DFT results

| Compound | Space group | Theory | Remark | Result |
|---|---|---|---|---|
| TiAl3N4 | No. 215 | rVV10 | - | net moment 0.75 μB/formula unit |
| HfO(C2O4) | No. 15 | r²SCAN+rVV10 | - | total spin moment 0.00 μB per formula unit |
| HfZr2C2 | No. 15 | r2SCAN meta-GGA | - | total magnetic moment 0.00 μB/formula unit |
| BaLu2ZnO5 | No. 62 | r2SCAN meta-GGA | - | magnetic moment 0.00 μB per formula unit |
| Ir3InPbS2 | R-3m | DFT (PBE) | - | net magnetic moment 0.00 μB per formula unit |
| Heusler Pd2TiIn | - | B3LYP | - | magnetic moment 0.77 μB per formula unit |
| Cs2Sb2Ni2O7 | No. 164 | PBE+U | - | magnetic moment 0.00 μB/formula unit |
| Sr2RuH6 | No. 225 | r²SCAN+rVV10 | - | magnetic moment 0.00 μB/formula unit |
| Li2HgSiSe4 | No. 82 | r²SCAN+rVV10 | - | net magnetic moment 0.00 μB/formula unit |
| Ru3Be | No. 194 | r2SCAN meta-GGA | - | net moment per formula unit 0.00 μB |
| Fe3Zn | I4/mmm | WC | another spin order may be lower | net magnetic moment 6.87 μB/formula unit |
| FeV3(PO4)6 | No. 146 | r²SCAN+U | - | magnetic moment 5.00 μB/formula unit |